Fm-3m LaSb(100) on I41/a CaWO4(001) by r²SCAN+rVV10 -> shortest distance across 2.40 Å, interface dipole 0.14 eV